Computed values

When TaAs (I41md) is calculated with PET-OMAD-S (machine-learned potential), the unit cell volume is 136.6 Å³ and the number of formula units Z is 4.

We ran r²SCAN+rVV10 on BaThBr6 (Pmma) and found that its unit cell volume (16 atoms) is 496.8 Å³.

When Al₄Si₉P₃ (P-4m2) is calculated with PBEsol, the unit cell volume is 328.6 Å³ and the number of formula units Z is 1.

We ran PBEsol on VTa₃CN₃ (P3m1) and found that its unit cell volume (8 atoms) is 82.13 Å³.

We ran r2SCAN on LaYO₂(O₂) (Cm) and found that its unit cell volume is 169.7 Å³ and its number of atoms in the cell is 12.

We ran PBEsol on Ta₅WRu₆ (Immm) and found that its unit cell volume is 368.4 Å³ and its number of atoms in the cell is 24.

When Pb4ZnSnTe6 (P-3m1) is calculated with MACE-MPA-0 (machine-learned potential), the unit cell volume is 394.5 Å³ and the number of formula units Z is 1.

We ran r2SCAN on Cs2PbW3O12 (P4332) and found that its unit cell volume is 1148 Å³, its number of formula units Z is 4 and its volume per atom is 15.95 Å³.